DFT results

r²SCAN + SOC predicts that NH4NaLi2(SO4)2 (C2, no. 5) has a hole-band spin splitting of 1 meV and a conduction-electron spin splitting of 0.00 meV. r²SCAN+U and PBEsol+U predicts that Cu2FeSnS4 (P-42m) (remark: signs depend on the cell's orientation) has a piezoelectric modulus e14 of -0.11 C/m2 and a piezoelectric modulus e36 of -0.13 C/m2.